Simulation summary

Formula & Space group & Theory & Remark & Result \\
\hline
In3Te2S2 & C2/m & MACE-MPA-0 (machine-learned potential) & - & volume of the unit cell 387.2 Å³; number of formula units Z 2 \\
orthorhombic Rh$_{2}$Si & No. 62 & PBE+D3 & - & volume of the unit cell 155.8 Å³; number of atoms in the cell 12 \\
orthorhombic Y$_{2}$PdSe & No. 63 & DFT (r2SCAN) & - & volume of the unit cell 374.1 Å³; number of atoms in the cell 16; volume per atom 23.38 Å³ \\
rhombohedral Hg$_{2}$Zn$_{3}$Se$_{2}$Te$_{3}$ & No. 160 & PET-MAD-S 1.6 (machine-learned potential) & - & volume of the unit cell (hexagonal axes, 30 atoms) 865.8 Å³; volume per atom 28.86 Å³ \\
hcp Er & - & DFT (PBEsol) & - & volume of the unit cell (2 atoms) 61.31 Å³ \\
NpFe4P12 & Im-3 & DFT (r2SCAN) & - & volume of the unit cell (34 atoms) 464.4 Å³ \\
orthorhombic CoPtNi$_{2}$ & No. 25 & DFT (PBE) & - & volume of the unit cell 49.41 Å³; number of atoms in the cell 4; volume per atom 12.35 Å³ \\
tetragonal CuZnHgBS$_{4}$ & No. 82 & DFT (PBEsol) & - & volume of the unit cell 278.6 Å³; number of atoms in the cell 16 \\
tetragonal Ga$_{2}$SnTe & No. 122 & r2SCAN+rVV10 & - & volume of the unit cell 471.5 Å³; number of formula units Z 4; volume per atom 29.47 Å³ \\
2H β-CuSCN & - & r2SCAN+rVV10 & - & volume of the unit cell (Z = 2) 133.0 Å³; volume per atom 16.63 Å³ \\
tetragonal SrZnSb$_{2}$ & No. 139 & DFT (r2SCAN) & - & volume of the unit cell (16 atoms) 448.2 Å³ \\
KTlO & R-3m & HSE06+D3 & - & volume of the unit cell (hexagonal axes) 416.4 Å³; number of formula units Z 6; volume per atom 23.13 Å³ \\
monoclinic Sr$_{16}$PdSn$_{7}$O$_{32}$ & No. 10 & r2SCANh & - & volume of the unit cell (Z = 1) 816.5 Å³ \\
AgSnP & R3m & DFT (r2SCAN) & - & volume of the unit cell (hexagonal axes) 243.8 Å³; number of atoms in the cell 9 \\
tetragonal MgHf$_{2}$Zr & No. 99 & DFT (PBEsol) & - & volume of the unit cell 87.68 Å³; number of atoms in the cell 4; volume per atom 21.92 Å³ \\
Mn5Rh6Zn & Immm & DFT (r2SCAN) & - & volume of the unit cell (Z = 2) 331.7 Å³ \\
orthorhombic YCuO$_{3}$ & No. 62 & DFT (r2SCAN) & - & volume of the unit cell (20 atoms) 225.0 Å³ \\
orthorhombic Zr$_{2}$W$_{3}$B$_{3}$ & No. 63 & DFT (r2SCAN) & - & volume of the unit cell (32 atoms) 419.2 Å³; volume per atom 13.10 Å³ \\
hexagonal HfTiNS & No. 186 & rev-vdW-DF2 & - & volume of the unit cell (Z = 2) 105.8 Å³; volume per atom 13.23 Å³ \\
orthorhombic BAl$_{4}$AsSb$_{4}$ & No. 44 & DFT (r2SCAN) & - & volume of the unit cell (20 atoms) 518.6 Å³ \\
tetragonal YScO$_{2}$H$_{2}$ & No. 115 & DFT (PBEsol) & - & volume of the unit cell 129.3 Å³; number of atoms in the cell 12 \\
hexagonal SrNi$_{5}$ & No. 191 & DFT-LDA & doubtful & volume of the unit cell (6 atoms) 79.71 Å³ \\
orthorhombic Ni$_{4}$CuAl$_{3}$ & No. 65 & DFT (r2SCAN) & - & volume of the unit cell 183.7 Å³; number of atoms in the cell 16 \\
rhombohedral ZnHgPb$_{2}$O$_{6}$ & No. 146 & DFT-LDA & - & volume of the unit cell (hexagonal axes) 388.8 Å³; number of formula units Z 3 \\